Simulation summary

Q: What does HSE06 give for calcite-type ZnCO3?
A: The net magnetic moment is 0.00 μB/atom.

Q: What does r2SCAN give for Na3SiH7 (C2/m)?
A: The electron mass (at 14° from [10−1]) is 0.37 m_e, the electron mass (along b) is 0.43 m_e and the electron mass (at 22° from the normal to the ab plane) is 0.79 m_e.

Q: What does r2SCAN give for Ba3MgRhO6 (R-3c)?
A: The vibrational free energy (50 K) is 51 meV/atom, the vibrational free energy (100 K) is 48 meV/atom, the vibrational free energy (200 K) is 36 meV/atom, the vibrational free energy (298 K) is 14 meV/atom, the vibrational free energy (600 K) is -90 meV/atom and the vibrational free energy (1000 K) is -287 meV/atom.

Task: estimate the r²SCAN+U result for beta-Ni2P2O7.
Answer: mean Bader charge (Ni) 1.44 e, mean Bader charge (P) 3.91 e and mean Bader charge (O) -1.53 e

Task: estimate the r²SCAN+U result for NiPdF4 (Pnc2).
Answer: density 5.42 g/cm³ and energy above competing phases 28 meV/atom

Q: What does r²SCAN+rVV10 give for a ZrS2/MoSSe heterobilayer?
A: The binding energy is 15.7 meV/Å², the spacing is 3.43 Å and the interface dipole is 0.0973 eV.

Task: estimate the LDA result for YFeB (P4/nmm) (remark: doubtful).
Answer: volume 15.1 Å³/atom

Q: What does DD-RSH-CAM give for Sn on In's site in Cu2InAlS4 (I-4)?
A: The transition level above valence band (+1/0) is 1.91 eV, the transition level below conduction band (+1/0) is 0.81 eV, the transition level above valence band (0/-1) is 2.17 eV and the transition level below conduction band (0/-1) is 0.55 eV.

Task: estimate the LDA result for MgPd2Zn (Fm-3m).
Answer: calculated band gap 0.00 eV

Q: What does r2SCAN give for Ba2Pt5B4 (C2/m)?
A: The formation energy is -0.60 eV/atom.

Task: estimate the r2SCAN result for BaPt2ZnSn (I-4m2).
Answer: shear modulus 20.5 GPa, Young's modulus 57.0 GPa, Poisson ratio 0.39, density 10.4 g/cm³, hydrostatic bulk modulus 85.9 GPa and universal anisotropy index 1.2

Task: estimate the r2SCAN result for Ba2LaBiO6 (P2_1/c).
Answer: elastic constant (C44) 41.3 GPa, elastic constant (C55) 42.4 GPa, elastic constant (C66) 59.8 GPa, elastic constant (C15) -4.1 GPa, elastic constant (C25) 5.0 GPa and elastic constant (C35) -1.5 GPa

Task: estimate the r²SCAN+rVV10 result for Ac2AgUS6 (R3).
Answer: net magnetic moment 0.00 μB/atom

Task: estimate the r²SCAN+rVV10 result for orthorhombic PdS2.
Answer: vibrational free energy (50 K) 45 meV/atom, vibrational free energy (100 K) 42 meV/atom, vibrational free energy (200 K) 28 meV/atom, vibrational free energy (298 K) 4 meV/atom, vibrational free energy (600 K) -108 meV/atom and vibrational free energy (1000 K) -316 meV/atom

Task: estimate the r²SCAN+rVV10 result for RbLuZnSe3 (Cmcm).
Answer: mean electron effective mass 0.53 m_e

Task: estimate the r2SCAN result for YPdGa2Al (I-4m2).
Answer: interband ε2 (3 eV) 12 and interband ε2 (5 eV) 8.3